1. AgPdTe2 in Pmma: r2SCAN meta-GGA perceptual lightness L* 84, CIE a* -4, b* 13, C* 14
2. Lu4Zr3O12 in P-1: r2SCAN meta-GGA 11 component of the elastic stiffness tensor in Voigt notation 297 GPa, 12 component of the elastic stiffness tensor in Voigt notation 146 GPa, 13 component of the elastic stiffness tensor in Voigt notation 137 GPa, 22 component of the elastic stiffness tensor in Voigt notation 242 GPa, 23 component of the elastic stiffness tensor in Voigt notation 131 GPa, 33 component of the elastic stiffness tensor in Voigt notation 268 GPa
3. CrFeCo4Al2 in R-3m: PBEsol+DMFT maximum PM-phase persistent d-shell moment 2.524 μ_B, largest unscreened (instantaneous) d-shell local moment 2.921 μ_B
4. CaPtBr5 in C2/c: r²SCAN+rVV10 3d-projected local density of states at the Fermi level per eV per calcium atom 0.003, 5d-projected local density of states at the Fermi level per eV per platinum atom 0.31, 4p-projected local density of states at the Fermi level per eV per bromine atom 0.075
5. C6H20BGaO in P-1: r²SCAN+rVV10 E(VB) − E(VB−1) 0.00 eV
6. Ge2B2O5 in P1: r²SCAN shifted to the HSE06 gap refractive index at 589 nm for light polarized at 32° to b 1.93, principal index of refraction at λ = 589 nm with vibration direction 39° from c 1.95, index of refraction at 52° to the a-axis for a wavelength of 589 nm 1.96
7. Ag3SbCl8 in C222: r²SCAN+rVV10 energy above the hull (EAH) 64 meV per atom, cohesive energy (E_coh) 2.65 eV atom⁻¹, mass per unit volume 3.84 g/cm3, formation energy E_f calculated with spin–orbit coupling (SOC) -0.746 eV atom⁻¹
8. CoNi in I41/amd: r2SCAN meta-GGA formation energy from the elements -0.01 eV atom⁻¹